First-principles data

formula & symmetry & system & method & density of states within about 0.4 eV of the Fermi energy [states/eV per atom] \\
\hline
Ti$_6$Nb$_3$FeRu$_2$ & No. 65 & -3% uniaxial strain along [100] & r2SCAN+SOC & 0.784 \\